Computed values

amorphous Zr54La46 oxide
functional: r2SCAN+rVV10
remark: a learned potential made the glass; this method failed its lab check; its conductivities tend to be low
Allen-Feldman thermal conductivity (100 K): 0.438 W/(m K)
Allen-Feldman thermal conductivity (150 K): 0.597 W/(m K)
Allen-Feldman thermal conductivity (200 K): 0.707 W/(m K)
Allen-Feldman thermal conductivity (250 K): 0.780 W/(m K)
Allen-Feldman thermal conductivity (400 K): 0.890 W/(m K)
Allen-Feldman thermal conductivity (500 K): 0.921 W/(m K)

amorphous Hf53Al34Sr13 oxynitride with 46% N
functional: r2SCAN+rVV10
remark: a learned potential made the glass; this method failed its lab check; its conductivities tend to be low
Allen-Feldman thermal conductivity (100 K): 0.337 W/(m K)
Allen-Feldman thermal conductivity (150 K): 0.460 W/(m K)
Allen-Feldman thermal conductivity (200 K): 0.557 W/(m K)
Allen-Feldman thermal conductivity (250 K): 0.631 W/(m K)
Allen-Feldman thermal conductivity (400 K): 0.759 W/(m K)
Allen-Feldman thermal conductivity (500 K): 0.801 W/(m K)

As5S27Se68 glass
functional: r2SCAN+rVV10
remark: a learned potential made the glass; this method failed its lab check; its conductivities tend to be low
Allen-Feldman thermal conductivity (600 K): 0.128 W/(m K)

Sn0.51Zn0.22W0.2Ga0.07O1.945 glass
functional: r2SCAN+rVV10
remark: a learned potential made the glass; this method failed its lab check; its conductivities tend to be low
Allen-Feldman thermal conductivity (100 K): 0.389 W/(m K)
Allen-Feldman thermal conductivity (150 K): 0.511 W/(m K)
Allen-Feldman thermal conductivity (200 K): 0.594 W/(m K)
Allen-Feldman thermal conductivity (250 K): 0.653 W/(m K)
Allen-Feldman thermal conductivity (400 K): 0.747 W/(m K)
Allen-Feldman thermal conductivity (500 K): 0.777 W/(m K)

amorphous Ge32Se35Te33
functional: r2SCAN+rVV10
remark: a learned potential made the glass; this method failed its lab check; its conductivities tend to be low
Allen-Feldman thermal conductivity (600 K): 0.134 W/(m K)

amorphous C61H24B15 at 2.814 g/cm³
functional: r2SCAN+rVV10
remark: a learned potential made the glass; the glass is under strong stress; this method failed its lab check; its conductivities tend to be low
Allen-Feldman thermal conductivity (100 K): 0.441 W/(m K)
Allen-Feldman thermal conductivity (150 K): 0.840 W/(m K)
Allen-Feldman thermal conductivity (200 K): 1.25 W/(m K)
Allen-Feldman thermal conductivity (250 K): 1.62 W/(m K)
Allen-Feldman thermal conductivity (400 K): 2.43 W/(m K)
Allen-Feldman thermal conductivity (500 K): 2.76 W/(m K)

amorphous Hf67Si28Al5 oxynitride with 50% N
functional: r2SCAN+rVV10
remark: a learned potential made the glass; this method failed its lab check; its conductivities tend to be low
Allen-Feldman thermal conductivity (600 K): 0.853 W/(m K)

Hf0.7Ga0.3O1.85 glass
functional: r2SCAN+rVV10
remark: a learned potential made the glass; this method failed its lab check; its conductivities tend to be low
Allen-Feldman thermal conductivity (600 K): 0.942 W/(m K)

Hf0.72Sr0.28OxNy glass (N/(N+O) = 0.29)
functional: r2SCAN+rVV10
remark: a learned potential made the glass; this method failed its lab check; its conductivities tend to be low
Allen-Feldman thermal conductivity (100 K): 0.384 W/(m K)
Allen-Feldman thermal conductivity (150 K): 0.501 W/(m K)
Allen-Feldman thermal conductivity (200 K): 0.588 W/(m K)
Allen-Feldman thermal conductivity (250 K): 0.650 W/(m K)
Allen-Feldman thermal conductivity (400 K): 0.749 W/(m K)
Allen-Feldman thermal conductivity (500 K): 0.779 W/(m K)

Hf0.48Sr0.22La0.2Ba0.1O1.58 glass
functional: r2SCAN+rVV10
remark: a learned potential made the glass; this method failed its lab check; its conductivities tend to be low
Allen-Feldman thermal conductivity (600 K): 0.751 W/(m K)

amorphous Ge29Sb18S53
functional: r2SCAN+rVV10
remark: a learned potential made the glass; this method failed its lab check; its conductivities tend to be low
Allen-Feldman thermal conductivity (600 K): 0.202 W/(m K)

Hf0.1667Ti0.1667O0.6667 glass
functional: r2SCAN+rVV10
remark: a learned potential made the glass; this method failed its lab check; its conductivities tend to be low
Allen-Feldman thermal conductivity (100 K): 0.390 W/(m K)
Allen-Feldman thermal conductivity (150 K): 0.575 W/(m K)
Allen-Feldman thermal conductivity (200 K): 0.720 W/(m K)
Allen-Feldman thermal conductivity (250 K): 0.827 W/(m K)
Allen-Feldman thermal conductivity (400 K): 1.00 W/(m K)
Allen-Feldman thermal conductivity (500 K): 1.06 W/(m K)

amorphous As39Sb16Ge8Te37
functional: r2SCAN+rVV10
remark: a learned potential made the glass; this method failed its lab check; its conductivities tend to be low
Allen-Feldman thermal conductivity (100 K): 0.140 W/(m K)
Allen-Feldman thermal conductivity (150 K): 0.145 W/(m K)
Allen-Feldman thermal conductivity (200 K): 0.148 W/(m K)
Allen-Feldman thermal conductivity (250 K): 0.149 W/(m K)
Allen-Feldman thermal conductivity (400 K): 0.150 W/(m K)
Allen-Feldman thermal conductivity (500 K): 0.150 W/(m K)

amorphous Ge33S37Se30
functional: r2SCAN+rVV10
remark: a learned potential made the glass; this method failed its lab check; its conductivities tend to be low
Allen-Feldman thermal conductivity (100 K): 0.146 W/(m K)
Allen-Feldman thermal conductivity (150 K): 0.161 W/(m K)
Allen-Feldman thermal conductivity (200 K): 0.168 W/(m K)
Allen-Feldman thermal conductivity (250 K): 0.172 W/(m K)
Allen-Feldman thermal conductivity (400 K): 0.178 W/(m K)
Allen-Feldman thermal conductivity (500 K): 0.179 W/(m K)

Si0.6Bi0.25Hf0.15O1.875 glass
functional: r2SCAN+rVV10
remark: a learned potential made the glass; this method failed its lab check; its conductivities tend to be low
Allen-Feldman thermal conductivity (100 K): 0.294 W/(m K)
Allen-Feldman thermal conductivity (150 K): 0.385 W/(m K)
Allen-Feldman thermal conductivity (200 K): 0.448 W/(m K)
Allen-Feldman thermal conductivity (250 K): 0.495 W/(m K)
Allen-Feldman thermal conductivity (400 K): 0.580 W/(m K)
Allen-Feldman thermal conductivity (500 K): 0.612 W/(m K)

Ge29S71 glass
functional: r2SCAN+rVV10
remark: a learned potential made the glass; this method failed its lab check; its conductivities tend to be low
Allen-Feldman thermal conductivity (600 K): 0.205 W/(m K)